Simulation summary

ZnN₆ (space group P2₁/c, no. 14), biaxial ε∥ = +1.5%, (100) plane / CHGNet 0.3.0+D3(BJ) (machine-learned potential) / volume 12.9 Å^3/atom